Ca2CdPSb in Cmc21, +1% uniaxial strain along [100] by vdW-DF3-opt2 -> calculated smallest direct gap 0.734 eV
C7H6N4Se in P-1 by optB88-vdW -> calculated smallest direct gap 1.732 eV
Au2ZnSnS4 in I-42m by N12-SX -> calculated smallest direct gap 0.350 eV, hole mass (harmonic mean over directions) 0.175 m_e
In2TeMoO8 in Cmmm by HSE06 hybrid DFT -> calculated smallest direct gap 1.518 eV, hole mass (harmonic mean over directions) 0.605 m_e
indium monoxide in I4/mmm, P = 2 GPa by HSE06 hybrid DFT -> calculated smallest direct gap 1.787 eV
wolframite indium tantalate, biaxially strained by +1% in the (001) plane by HSE06 hybrid DFT -> calculated smallest direct gap 5.449 eV, energy relative to the unstrained cell 1.830 meV/atom, mean in-plane stress, positive in tension 2.954 GPa
BaZnOTe in P63mc by GW (G0W0 from HSE06) -> calculated smallest direct gap 3.579 eV
C2H6Cl5TaTe in Cmc2_1, shear strain of +5.4% between the [010] and [001] directions by r2SCAN+D3(BJ)-ATM+SOC -> calculated smallest direct gap 2.030 eV
GaScIn2N4 in I4/mmm, P = 8 GPa by DSH+SOC -> calculated smallest direct gap 3.007 eV
C6Al2Cl10N2S4 in P-1, P = 3 GPa by HISS -> calculated smallest direct gap 1.760 eV
VO4 in C2/c by r2SCAN meta-GGA -> calculated smallest direct gap 1.612 eV
Zr3S4Se2 in C2/m, on the lattice of Sn3S4Se2 by r2SCAN+D3(BJ) -> calculated smallest direct gap 0.964 eV
β-tellurium trioxide, uniaxial [0001] strain of +0.8% by DD-PBE0 -> calculated smallest direct gap 3.146 eV
Cs4Sr2Cl4IBr3 in Amm2 by DD-RSH-CAM -> calculated smallest direct gap 7.007 eV, median energy of the optical transitions 12.19 eV
CsNaTlPO4 in I-4 by r2SCAN+D3(BJ) -> calculated smallest direct gap 3.799 eV
BaAs2O4 in R-3m by DFT-LDA -> calculated smallest direct gap 2.895 eV
PbMgSnS3 in P3m1 by N12-SX -> calculated smallest direct gap 1.038 eV
Ca2CdO3 in Immm by GW (G0W0 from r2SCAN) -> calculated smallest direct gap 4.158 eV
Na2Li2CaBi2 in R-3m by HISS -> calculated smallest direct gap 1.177 eV, hole mass (harmonic mean over directions) 0.202 m_e
Ga3B3As4Sb2 in P3m1, using the Al3B3As4Sb2 cell parameters by HSE06 hybrid DFT (remark: doubtful) -> calculated smallest direct gap 0.581 eV
MgZn3Se3Te in P3m1, biaxially strained by -0.5% in the (11-20) plane by HSE06 hybrid DFT -> calculated smallest direct gap 1.513 eV, energy relative to the unstrained cell 0.378 meV/atom, mean in-plane stress, positive in tension -0.477 GPa
C4H10N2S4 in P21/c by HSE06+D3(BJ) -> calculated smallest direct gap 1.649 eV
InB4P3Sb2 in R3m by HSE06 hybrid DFT (remark: doubtful) -> calculated smallest direct gap 0.826 eV
Bi6O8S in R-3 by HSE06 hybrid DFT -> calculated smallest direct gap 3.181 eV, median energy of the optical transitions 6.070 eV